First-principles data

Calculations on Lu$_3$S$_4$ (space group I4/mmm) with the Boltzmann equation for a metal (on r2SCAN's electron-phonon coupling, with PBEsol's spin-orbit correction) yield a mean free path of electrons at 300 K of 10.4 nm, a phonon-limited resistivity at 300 K of 24.47 μΩ cm, a resistivity at 300 K of a square wire 8 nm wide in r2SCAN, with any correction for spin-orbit coupling of 39.6 μΩ cm, a Drude lifetime of the electrons at 300 K in r2SCAN, with any correction for spin-orbit coupling of 12.7 fs, a ratio of the highest to the lowest resistivity by direction in r2SCAN, with any correction for spin-orbit coupling of 1.35 and a phonon-limited resistivity at 300 K along the best direction in r2SCAN, with any correction for spin-orbit coupling of 22.37 μΩ cm.